First-principles data

Calculations on Rh5Co (P4/mmm) with DFT (PBEsol) yield a DOS within ~0.4 eV of EF of 1.392 states/eV per atom and a highest spin magnetic moment among all atomic sites of 1.597 μB.
With r2SCAN meta-GGA, we obtain for 1T-TaS2 a DOS within ~0.4 eV of EF of 0.454 states/eV per atom.
With WC, we obtain for BaAu2AlGa (Pmm2) (1 + 1 superlattice) (remark: doubtful: differences from other cells or methods may come from unequal k-meshes, smearings or other settings) a DOS within ~0.4 eV of EF of 0.551 states/eV per atom.
With r2SCAN+D3(BJ), we obtain for Pt2V2Se7Te (P3m1) (NSP calculation) a DOS within ~0.4 eV of EF of 0.502 states/eV per atom and a total energy referenced to the ferromagnetically initialised calculation of 323.8 meV per V atom.